| Compound | Space group | Functional | Result |
|---|---|---|---|
| KGeF₃ | P2₁/m | HSE06+D3 | magnetic moment per formula unit 0.00 μB |
| MnVF₆ | R-3 | DFT (PBE) | total magnetic moment per formula unit 0.00 μB |
| Ti₇Fe₉Al₂ | R-3m | DFT (r2SCAN) | total spin moment 10.66 μB/formula unit |
| Mn₇Si₃O₁₄ | P2₁ | r2SCAN+U | total magnetic moment per formula unit 0.00 μB |